orthorhombic Li<sub>5</sub>MoBr<sub>8</sub> (Cmmm, orthorhombic) was studied in r2SCAN+U, where its ΔH<sub>f</sub> equals -1.50 eV/atom.
monoclinic Rb<sub>3</sub>Pm<sub>2</sub>TmTe<sub>6</sub> (C2/m, monoclinic) was studied in r2SCAN+rVV10 shifted to the HSE06 gap (remark: 4f levels left out), where its calculated absorption onset relative to the band gap equals 0.84 eV, its optical absorption edge at 10 μm⁻¹ (direct transitions only) equals 2.86 eV, its coefficient of direct absorption for 589 nm light equals 0.00 per μm and its ideal solar cell efficiency η (thickness L = 0.5 μm, direct absorption) equals 5.2 %.
N-type carriers in tetragonal Pd<sub>3</sub>PtS<sub>4</sub> (P4<sub>2</sub>/m, tetragonal) was studied in r2SCAN with spin–orbit coupling (remark: The undoped crystal's own electrons and holes change the coefficient by 10 μV/K or more up to 10¹⁹ per cm³ at 300 K, up to 10²⁰ at 600 K and up to 10²⁰ at 900 K, and the second set's often at heavier doping and lower temperature too. Those values hang on the gap, and on giving electrons and holes the same relaxation time. r2SCAN usually makes a gap too narrow. HSE06 gives these bands a gap of 0.76 eV), where its max. power factor/τ (T = 300 K) equals 7.3 ×10¹⁰ W/(m K² s), its max. power factor/τ (T = 600 K) equals 22 ×10¹⁰ W/(m K² s) and its max. power factor/τ (T = 900 K) equals 37 ×10¹⁰ W/(m K² s).
YZnPO (R-3m) (at 600 K) was studied in r2SCAN, where its a-axis lattice thermal conductivity of a single 100 nm grain equals 3.3 W m-1 K-1, its single-grain lattice thermal conductivity κ<sub>l</sub> (b axis, 100 nm grain) equals 3.3 W m-1 K-1 and its lattice thermal conductivity along the c axis within a single 100 nm grain equals 1.9 W m-1 K-1.